{"compound": "BaRhGa6", "space_group": "P4/mmm", "method": "DFT-r2SCAN", "optical absorption per unit volume of a small spherical particle in water between 400 and 700 nm [μm²/μm³]": 17, "optical absorption per unit volume of a small spherical particle in water between 700 and 1350 nm [μm²/μm³]": 4.9}
{"compound": "Y3RhGa3Sn2", "space_group": "P-62m", "method": "DFT-r2SCAN", "optical absorption per unit volume of a small spherical particle in water between 400 and 700 nm [μm²/μm³]": 11, "optical absorption per unit volume of a small spherical particle in water between 700 and 1350 nm [μm²/μm³]": 3.3}
{"compound": "ScHf5Zr3", "space_group": "P6_3/mcm", "method": "DFT-r2SCAN", "optical absorption per unit volume of a small spherical particle in water between 400 and 700 nm [μm²/μm³]": 11, "optical absorption per unit volume of a small spherical particle in water between 700 and 1350 nm [μm²/μm³]": 5.1}
{"compound": "Y3Cu4Ga4", "space_group": "Immm", "method": "DFT-r2SCAN", "optical absorption per unit volume of a small spherical particle in water between 400 and 700 nm [μm²/μm³]": 20, "optical absorption per unit volume of a small spherical particle in water between 700 and 1350 nm [μm²/μm³]": 6.8}
{"compound": "Ca2RhCuSn4", "space_group": "Amm2", "method": "DFT-r2SCAN", "optical absorption per unit volume of a small spherical particle in water between 400 and 700 nm [μm²/μm³]": 15, "optical absorption per unit volume of a small spherical particle in water between 700 and 1350 nm [μm²/μm³]": 6.7}
{"compound": "Mg2IrIn", "space_group": "I-4m2", "method": "DFT-r2SCAN", "optical absorption per unit volume of a small spherical particle in water between 400 and 700 nm [μm²/μm³]": 12, "optical absorption per unit volume of a small spherical particle in water between 700 and 1350 nm [μm²/μm³]": 7.9}
{"compound": "LaMgPdCu", "space_group": "R3m", "method": "DFT-r2SCAN", "optical absorption per unit volume of a small spherical particle in water between 400 and 700 nm [μm²/μm³]": 25, "optical absorption per unit volume of a small spherical particle in water between 700 and 1350 nm [μm²/μm³]": 5.3}
{"compound": "Mg2HfZr", "space_group": "P4mm", "method": "DFT-r2SCAN", "optical absorption per unit volume of a small spherical particle in water between 400 and 700 nm [μm²/μm³]": 12, "optical absorption per unit volume of a small spherical particle in water between 700 and 1350 nm [μm²/μm³]": 3.7}
{"compound": "La2PdCuGe4", "space_group": "Amm2", "method": "DFT-r2SCAN", "optical absorption per unit volume of a small spherical particle in water between 400 and 700 nm [μm²/μm³]": 16, "optical absorption per unit volume of a small spherical particle in water between 700 and 1350 nm [μm²/μm³]": 5.4}
{"compound": "Nb5As3", "space_group": "Pnma", "method": "DFT-r2SCAN", "optical absorption per unit volume of a small spherical particle in water between 400 and 700 nm [μm²/μm³]": 14, "optical absorption per unit volume of a small spherical particle in water between 700 and 1350 nm [μm²/μm³]": 4.6}
{"compound": "CuRh2Se4", "space_group": "C2/m", "method": "DFT-r2SCAN", "optical absorption per unit volume of a small spherical particle in water between 400 and 700 nm [μm²/μm³]": 16, "optical absorption per unit volume of a small spherical particle in water between 700 and 1350 nm [μm²/μm³]": 5.8}
{"compound": "Cu4BiP10", "space_group": "R3m", "method": "DFT-r2SCAN", "optical absorption per unit volume of a small spherical particle in water between 400 and 700 nm [μm²/μm³]": 8.4, "optical absorption per unit volume of a small spherical particle in water between 700 and 1350 nm [μm²/μm³]": 4.5}